According to r2SCAN, orthorhombic Mg₂VGa₃ in Cmcm has a net spin moment of 0.00 μB/atom.

At the r2SCAN with HSE06 band edges level, P on the Si site (P_Si) in chalcopyrite-type zinc silicon diphosphide shows a PL FWHM (300 K, hole capture, initial charge 0) of 0.27 eV.

According to r2SCAN, orthorhombic ScHfAg₆ in Pmm2 has a modulus of the hafnium nuclear quadrupole coupling e²Qq/h of 543 MHz and a highest nuclear quadrupole resonance frequency of hafnium of 111 MHz.

At the r2SCAN+rVV10 level, tetragonal Mg₃Se₂S in I-4m2 shows a ΔE_f of -1.51 eV/atom.

According to HSE06, trigonal KCeMgBr₆ in P-31c has a highest Ce on-site moment magnitude within atom-centered spheres of 0.99 μB.

At the r2SCAN level, orthorhombic Sc₂MgIr₃ in Cmmm shows a crystallographic density D_x of 12.00 g/cm3, an energy relative to the most stable decomposition products of 0 meV per atom, an E_coh of 6.09 eV/atom and a DOS at E_F of 0.31 per eV per atom.

According to r2SCAN, tetragonal Cu₃InSe₄ in I-42m has a Cu 3d contribution to N(E_F) in states per eV per Cu atom of 0.72, an In 5s contribution to N(E_F) in states per eV per In atom of 0.018, an In 5p contribution to N(E_F) in states per eV per In atom of 0.087 and a Se 4p contribution to N(E_F) in states per eV per Se atom of 0.82.

At the r2SCAN level, monoclinic Ti₂NiAs in P2₁/m shows a V/N of 14.8 Å3/atom.

At the r2SCAN level, the beta-ditin pyrophosphate (010) surface (outermost layer Sn, subsurface O) shows an E_surf of 0.44 J m⁻².

At the r2SCAN+SOC level, conduction electrons in rhombohedral Ba₂SrWO₆ in R-3 shows a S at carrier concentration 1e+18 cm⁻³ and T = 300 K of -592 μV/K, a S at carrier concentration 1e+19 cm⁻³ and T = 300 K of -394 μV/K, a S at carrier concentration 1e+20 cm⁻³ and T = 300 K of -205 μV/K and a S at carrier concentration 1e+21 cm⁻³ and T = 300 K of -66 μV/K.

At the HSE06+D3 level, SiSSe in Ima2 (+2% biaxial strain in the (010) plane) shows a computed minimum direct energy gap of 3.802 eV.

At the PBEsol level, hexagonal Zr₃Ti₃CoSe₂ in P-62m shows an elastic stiffness constant C33 of 232.3 GPa, an elastic stiffness constant C44 of 99.43 GPa, a Voigt-Reuss-Hill Poisson ratio ν_VRH of 0.268, a polycrystalline P-wave velocity of 6.000 km s⁻¹, a v_t (polycrystal) of 3.378 km s⁻¹ and a Θ_D (elastic) of 437.1 K.

According to r2SCAN, hexagonal PuCoGa in P-62m has a Pu magnetic moment of 4.65 μB.

At the r2SCAN+rVV10 level, In(101) on top of Ti-terminated Ti₃AlC₂(0001) shows a work of interfacial separation per unit area of 3.17 J m⁻², an adhesion energy W_ad (capped at twice the metal's surface energy) of 1.03 J m⁻², a θ_c of 0 degrees and an interfacial distance of 2.41 Å.

According to r2SCAN+SOC, rhombohedral Cr₃Mn₂Ga₂ in R-3m has a MAE per unit volume of -0.62 MJ/m³ and a magnetic anisotropy energy (MAE) of -0.077 meV per magnetic atom.

According to r2SCAN, hexagonal BaMn₃As₃ in P6₃/m has a net spin moment of 0.00 μB/atom.

At the r2SCAN+rVV10 level, monoclinic Mn₂Te₃Se in Pm shows a 46 component of the elastic stiffness tensor in Voigt notation of 7.1 GPa.

At the r2SCAN+rVV10 with HSE06 band edges level, Mo0.5W0.5S2 on WSe2 shows a band offset CBM(Mo₀.₅W₀.₅S₂) − CBM(WSe₂) of -0.481 eV.

At the r2SCAN+SOC level, hole-type charge carriers in triclinic Na₄P₄O₁₂·4H₂O (remark: The holes are so heavy that they may hop rather than move in bands, which the calculation assumes) shows a S at carrier concentration 1e+18 cm⁻³ and T = 600 K of 787 μV/K, a S at carrier concentration 1e+19 cm⁻³ and T = 600 K of 589 μV/K, a S at carrier concentration 1e+20 cm⁻³ and T = 600 K of 390 μV/K and a S at carrier concentration 1e+21 cm⁻³ and T = 600 K of 190 μV/K.

According to vdW-DF2, rhombohedral Ta₂CSn in R-3m has a DOS within ~0.2 eV of E_F of 0.633 states/eV per atom and an average band velocity magnitude at E_F of 4.836 10⁵ m/s.

At the r2SCAN level, cubic PtZnIn in F-43m shows a distance between the nearest platinum and indium atoms of 2.67 Å and a distance between the nearest platinum and zinc atoms of 2.67 Å.

At the r2SCAN+U+rVV10 level, orthorhombic Rb₂CrI₂Cl₂ in Cmce shows a chlorine 3p occupation number per atom of 5.6 and a barycentre of the filled part of the Cl 3p band referenced to the valence band edge E_v of -3.59 eV.

According to DD-r2SCANH with spin-orbit coupling, tetragonal AgZn₂InS₄ in I-4 has a minimum direct energy gap less the fundamental gap with the dielectric-dependent hybrid DD-r²SCANH of 0.00 eV.

According to r2SCAN, hexagonal SrMgZn in P-62m has a V/N of 27.8 Å3/atom.